Calculations on K2Li2SeS (P4mm) with r2SCAN yield an electron density of states mass of 0.34 m_e, an effective density of conduction states at 300 K of 5e+18 per cm³, a distance to the next conduction band of 0.89 eV, a hole mass of 1.5 m_e, a hole density of states mass of 4.4 m_e and an effective density of valence states at 300 K of 2.3e+20 per cm³.